DFT results

Ag16CrHg8S24Se8Sn7 in Cm, no. 8; r2SCAN+rVV10 (remark: the magnetic order is undecided); net moment: 2.00 μB/formula unit
Ag7CuMnGa7O8S8 in P1; r2SCAN (remark: the magnetic order is undecided); total magnetic moment: 4.00 μB/formula unit
orthorhombic AgInS2; r2SCAN+rVV10; total magnetic moment per formula unit: 0.00 μB
Sc5Tl4 in P63/mcm, no. 193; r2SCAN+rVV10 (remark: the magnetic order is undecided); magnetic moment: 0.92 μB per formula unit
Cu2FeGaS4 in P2221, no. 17; r2SCAN; magnetic moment: 0.00 μB per formula unit
Cs2IrK2O4 in C2/m, no. 12; r2SCAN; total spin moment: 0.00 μB per formula unit
Au8PbSi in P-42m, no. 111; r2SCAN; total moment μ_tot: 0.00 μB per formula unit
LiTi2O3(OH)3 in Cm; r2SCAN; total spin moment: 0.00 μB/formula unit